lanthanum cadmium germanide LaCdGe (space group #186) | PBEsol | lowest optical-branch frequency at the BZ center (negative for an imaginary mode) 18.89 cm⁻¹
Ca$_2$BN$_2$Cl (space group #166), gap: own, wavelength: 589, thickness: 500 | r2SCAN | calculated absorption onset offset E$_{onset}$ − E$_g$ 1.04 eV | calculated Kane parameter E$_p$ for the transition across the lowest direct bandgap 0.00 eV | spread of the absorption onset energy E$_{onset}$ between polarisations 0.29 eV | linear absorption coefficient at a wavelength of 589 nm 0.00 per μm | theoretical maximum solar cell efficiency for a film 500 nm thick 0.0 % | 589 nm refractive index 1.95
Heusler Co$_2$TiGe | r2SCAN | crystallographic density D$_x$ 8.10 g/cm³ | energy relative to competing phases -50 meV atom⁻¹ | atomisation energy per atom 5.01 eV atom⁻¹ | electronic DOS g(E$_F$) 0.20 per eV per atom
Ge$_3$TeI$_2$Br$_2$ (space group #8) | r2SCAN+rVV10 | total magnetic moment per atom 0.00 Bohr magnetons per atom
rutile-type MgH$_2$ | r2SCAN | crystallographic density D$_x$ 1.46 g/cm³ | energy relative to competing phases -269 meV atom⁻¹ | atomisation energy per atom 2.39 eV atom⁻¹; vs expt.: density 1.45 g/cm³, cohesive energy 2.27 eV per atom
B$_2$NP (space group #156), ε$_{biax}$ = -1.5% in the (0001) plane | PBEsol | lowest optical-branch frequency at the BZ center (negative for an imaginary mode) 268.8 cm⁻¹
intermetallic RhAl (space group #194) | PBEsol | cell volume per atom 13.8 A^3/atom
yttrium zirconium boride YZr$_3$B$_8$ (space group #191) | PET-OMAD-S (machine-learned potential) | shear modulus (VRH average) 193.9 GPa | modulus of elasticity (Hill average) 445.2 GPa | elastic modulus C$_{11}$ 481.8 GPa | elastic modulus C$_{12}$ 53.17 GPa | elastic modulus C$_{13}$ 113.7 GPa | elastic modulus C$_{33}$ 375.0 GPa